Calculations on MgPd2Zn (P4/mmm) with HSE06 yield a near-Fermi-level density of states (DOS, window half-width ≈ 0.2 eV) of 0.196 states/eV per atom and an avg. Fermi velocity vF of 11.23 10⁵ m/s. Calculations on monoclinic Ba3SiO3(PO4)(OH) (C2) with r2SCAN yield a per-atom electron population of the occupied Ba(5p) states of 5.9, a band center ε_5p − E_VBM of occupied Ba states of -10.32 eV, a per-atom electron population of the occupied H(1s) states of 0.4, a band center ε_1s − E_VBM of occupied H states of -6.60 eV, a per-atom electron population of the occupied Si(3p) states of 0.9 and a band center ε_3p − E_VBM of occupied Si states of -3.29 eV. With LDA, we obtain for the (100) surface plane of orthorhombic Zr2Al3 (Fdd2) (slab thickness = 4.8 Å) (remark: doubtful: it includes the strain energy of another functional's geometry) a surface energy of 2.0 J m-2. With r²SCAN+rVV10, we obtain for cubic Pd3VSe4 (P-43m) an average Pd Bader charge of 0.06 e, an average V Bader charge of 1.32 e and an average Se Bader charge of -0.37 e. With r²SCAN+U, we obtain for monoclinic Na2CuGaO4 (P2/m) an enthalpy of formation of -1.6 eV per atom. With r2SCAN, we obtain for hexagonal ZrMnAs (P-62m) a NN Mn–As separation of 2.52 Å and a NN Zr–As separation of 2.78 Å. Calculations on monoclinic Bi2ZnCrO6 (Cm) with HSE06 yield a calculated direct band gap of 2.36 eV and a calculated band gap including spin-orbit coupling of 2.31 eV. With r2SCAN, we obtain for tetragonal GeSnSTe (I-4m2) a reflectivity R(λ = 589 nm) of 68.10 %, a real refractive index (589 nm) of 4.371, an Im(ñ) at 589 nm of 5.095, a real refractive index (193 nm) of 1.119 and an Im(ñ) at 193 nm of 1.474.